Computed values

Crystal  Space group  Method  ⟨q_Bader⟩(U) [e]  ⟨q_Bader⟩(Fe) [e]  ⟨q_Bader⟩(P) [e]
UFe4P12  Im-3  r2SCAN meta-GGA  1.76  0.26  -0.23